DFT results

Al3P2Sb (I-4m2) / PET-OMat-S (machine-learned potential) / conventional cell volume: 284.0 Å³ / number of formula units Z: 2 / volume per atom: 23.67 Å³
Nb4CuSn2B (#140) / DFT (PBEsol) / conventional cell volume: 522.9 Å³ / number of atoms in the cell: 32 / volume per atom: 16.34 Å³
ZrNbN2 (P4/mmm) / DFT (PBEsol) / conventional cell volume (Z = 1): 44.51 Å³
Y8NiGa2 (#12) / DFT (r2SCAN) / conventional cell volume: 584.5 Å³ / number of formula units Z: 2 / volume per atom: 26.57 Å³